First-principles data

TiSi2 (P6422) was studied in DFT-PBE, where its ρ equals 4.06 g/cc, its decomposition energy ΔE_d (compound minus competing phases) equals 21 meV per atom, its energy of cohesion equals 5.34 eV/atom and its D(E_F) equals 0.43 per eV per atom. In experiments on TiSi2 (orthorhombic, Fddd), the density is 4150 kg/m³.
Within r2SCAN+U, ScCr2ZrF12 (P1) is found to have a site magnetic moment (max.) of 3.08 Bohr magnetons, a spontaneous magnetization of 0.35 T and an E(lowest non-FM order) − E(FM) of 3 meV per magnetic atom.
CuAlP2S6 (P-31c) was studied in r2SCAN+rVV10, where its net magnetization equals 0.0 Bohr magnetons per atom.
Within DFT (r2SCAN), CaBe(CO3)2 (C2) is found to have a net magnetization of 0.0 Bohr magnetons per atom.